Calculations on Rb3Tl3CdBr8 (space group #166) with r2SCAN+rVV10 yield an energy above hull of 51 meV/atom, a cohesive energy of 2.87 eV/atom, a density of 4.57 g/cm³ and a formation energy with spin-orbit coupling of -1.316 eV/atom.
Calculations on Na2LiCuF6 (space group #14) with r²SCAN yield an energy above hull of 0.0 meV/atom, a cohesive energy of 3.86 eV/atom and a density of 3.57 g/cm³.
Calculations on HgFe2Br8 (space group C2/m) with r2SCAN+U+rVV10 yield an energy above hull of 58 meV/atom, a density of 4.60 g/cm³ and a formation energy with spin-orbit coupling of -0.564 eV/atom.
With r²SCAN, we obtain for Cs3Pm(PO4)2 (space group #164) (remark: 4f levels left out) an energy above hull of 0.0 meV/atom and a density of 4.74 g/cm³.
Calculations on Na2V3SeS6 (space group #38) with r²SCAN yield an energy above hull of 39 meV/atom, a cohesive energy of 4.16 eV/atom and a density of 3.57 g/cm³.
When SiO2 (amorphous, silica glass) is measured, the density is 2.21 g/cm³. When SiO2 (phase not stated) is measured, the cohesive energy is 445.8 kcal/mol. Calculations on silicon(IV) oxide (space group #12) with r²SCAN yield an energy above hull of 21 meV/atom, a cohesive energy of 6.45 eV/atom and a density of 1.76 g/cm³.
With r2SCAN+rVV10, we obtain for LaZnInTe3 (space group #63) an energy above hull of 107 meV/atom, a cohesive energy of 3.64 eV/atom, a density of 5.86 g/cm³ and a formation energy with spin-orbit coupling of -0.949 eV/atom.
As measured, Ag2Cr2O7 (P-1) has a density of 4.77 g/cm³. With r²SCAN, we obtain for disilver dichromate (space group #12) an energy above hull of 0.0 meV/atom, a cohesive energy of 4.35 eV/atom and a density of 4.53 g/cm³.
Calculations on BiZnO2F (space group #99) with r2SCAN+rVV10 yield an energy above hull of 36 meV/atom, a cohesive energy of 4.00 eV/atom, a density of 7.64 g/cm³ and a formation energy with spin-orbit coupling of -1.753 eV/atom.
As measured, Lu2CdSe4 (Fd-3m) has a density of 6.7 g/cm³ (spinel). Calculations on spinel Lu2CdSe4 with r2SCAN+rVV10 yield an energy above hull of 0.0 meV/atom, a cohesive energy of 4.75 eV/atom and a density of 6.80 g/cm³.
With r²SCAN, we obtain for NaPuWO4(SeO4) (space group I-4) an energy above hull of 72 meV/atom, a cohesive energy of 5.26 eV/atom, a density of 6.90 g/cm³ and a formation energy with spin-orbit coupling of -2.102 eV/atom.
Calculations on Gd2Cu2O2TeS (space group #99) with r²SCAN yield an energy above hull of 76 meV/atom, a cohesive energy of 5.43 eV/atom, a density of 7.64 g/cm³ and a formation energy with spin-orbit coupling of -2.087 eV/atom.
Calculations on Ca2TiWO6 (space group P-1) with r2SCAN+U yield an energy above hull of 70 meV/atom and a density of 5.79 g/cm³.
With r²SCAN, we obtain for CsK3Au4 (space group R-3m) an energy above hull of 44 meV/atom, a cohesive energy of 2.42 eV/atom, a density of 6.59 g/cm³ and a formation energy with spin-orbit coupling of -0.241 eV/atom.
Calculations on Tl6PoO6 (space group #148) with r²SCAN yield an energy above hull of 34 meV/atom, a cohesive energy of 3.21 eV/atom, a density of 9.70 g/cm³ and a formation energy with spin-orbit coupling of -0.650 eV/atom.
In experiments on Nb2O5 (phase not stated), the cohesive energy is 6.85 eV per atom (atomization enthalpy at 298 K, from measured heats, thermochemical cycle) and the density is 4.47 g/cm³ (theoretical (fully dense)). With r²SCAN, we obtain for diniobium pentoxide (space group #2) an energy above hull of 10 meV/atom, a cohesive energy of 6.75 eV/atom and a density of 4.60 g/cm³.